First-principles data

[r2SCAN] AgHgF4 (I4/mcm), at 300 kelvin: a-axis phonon thermal conductivity κph = 2.0 W m⁻¹ K⁻¹, lattice thermal conductivity along [010] = 2.0 W m⁻¹ K⁻¹, c-axis lattice thermal conductivity = 2.2 W m⁻¹ K⁻¹
[r2SCAN+U] Sr3Mn2O6 (I4/mmm), at 600 kelvin: a-axis phonon thermal conductivity κph = 3.4 W m⁻¹ K⁻¹, lattice thermal conductivity along [010] = 3.4 W m⁻¹ K⁻¹, c-axis lattice thermal conductivity = 2.2 W m⁻¹ K⁻¹
[r2SCAN+rVV10] RbGd2CuSe4 (Cmcm), at 600 kelvin: lattice thermal conductivity = 1.1 W m⁻¹ K⁻¹, isotope-pure lattice thermal conductivity (LTC) = 1.1 W m⁻¹ K⁻¹, lattice thermal conductivity of a polycrystal with 100 nm grains = 0.92 W m⁻¹ K⁻¹, lattice heat diffusivity = 0.73 mm²/s, ρc_v = 1.55 MJ/(m³ K), heat-capacity-weighted anharmonic linewidth-to-frequency ratio in percent = 4.9
[r2SCAN] CsPbPO4 (Pnma), at 300 kelvin: a-axis phonon thermal conductivity κph = 0.67 W m⁻¹ K⁻¹, lattice thermal conductivity along [010] = 1.1 W m⁻¹ K⁻¹, c-axis lattice thermal conductivity = 0.54 W m⁻¹ K⁻¹
[r2SCAN] GaCr4Se8 (F-43m), at 300 kelvin (remark: metallic, and in good metals electrons carry most of the heat; the lattice part leaves out scattering by electrons, so may be too high): lattice thermal conductivity = 6.5 W m⁻¹ K⁻¹, isotope-pure lattice thermal conductivity (LTC) = 6.7 W m⁻¹ K⁻¹, lattice thermal conductivity of a polycrystal with 100 nm grains = 3.5 W m⁻¹ K⁻¹, lattice heat diffusivity = 3.7 mm²/s, ρc_v = 1.79 MJ/(m³ K), heat-capacity-weighted anharmonic linewidth-to-frequency ratio in percent = 0.75
[r2SCAN] Li4NCl (R-3m), at 300 kelvin: lattice thermal conductivity = 3.4 W m⁻¹ K⁻¹, isotope-pure lattice thermal conductivity (LTC) = 3.5 W m⁻¹ K⁻¹, lattice thermal conductivity of a polycrystal with 100 nm grains = 2.9 W m⁻¹ K⁻¹, lattice heat diffusivity = 1.3 mm²/s, ρc_v = 2.59 MJ/(m³ K), heat-capacity-weighted anharmonic linewidth-to-frequency ratio in percent = 5.4
[r2SCAN] MgHfN2 (R-3m), at 600 K: a-axis phonon thermal conductivity κph = 9.4 W m⁻¹ K⁻¹, lattice thermal conductivity along [010] = 9.4 W m⁻¹ K⁻¹, c-axis lattice thermal conductivity = 5.5 W m⁻¹ K⁻¹
[r2SCAN] ScRhF6 (R-3), at 300 kelvin: lattice thermal conductivity = 8.4 W m⁻¹ K⁻¹, isotope-pure lattice thermal conductivity (LTC) = 8.4 W m⁻¹ K⁻¹, lattice thermal conductivity of a polycrystal with 100 nm grains = 6.4 W m⁻¹ K⁻¹, lattice heat diffusivity = 3.3 mm²/s, ρc_v = 2.56 MJ/(m³ K), heat-capacity-weighted anharmonic linewidth-to-frequency ratio in percent = 2.2
[r2SCAN] Ca3Al2As4 (C2/c), at 600 K: a-axis phonon thermal conductivity κph = 1.1 W m⁻¹ K⁻¹, lattice thermal conductivity along [010] = 1.2 W m⁻¹ K⁻¹, c-axis lattice thermal conductivity = 0.94 W m⁻¹ K⁻¹
[r2SCAN+rVV10] ZnSnSbAs (I212121), at 300 kelvin: a-axis phonon thermal conductivity κph = 12 W m⁻¹ K⁻¹, lattice thermal conductivity along [010] = 12 W m⁻¹ K⁻¹, c-axis lattice thermal conductivity = 11 W m⁻¹ K⁻¹
[r2SCAN] SrBiO2I (Cmcm), at 600 K: lattice thermal conductivity = 1.6 W m⁻¹ K⁻¹, isotope-pure lattice thermal conductivity (LTC) = 1.6 W m⁻¹ K⁻¹, lattice thermal conductivity of a polycrystal with 100 nm grains = 1.4 W m⁻¹ K⁻¹, lattice heat diffusivity = 0.93 mm²/s, ρc_v = 1.72 MJ/(m³ K), heat-capacity-weighted anharmonic linewidth-to-frequency ratio in percent = 5.1
[r2SCAN+U] Gd3MoO7 (P212121), at 300 kelvin: lattice thermal conductivity = 1.7 W m⁻¹ K⁻¹, isotope-pure lattice thermal conductivity (LTC) = 1.7 W m⁻¹ K⁻¹, lattice thermal conductivity of a polycrystal with 100 nm grains = 1.4 W m⁻¹ K⁻¹, lattice heat diffusivity = 0.70 mm²/s, ρc_v = 2.48 MJ/(m³ K), heat-capacity-weighted anharmonic linewidth-to-frequency ratio in percent = 3.9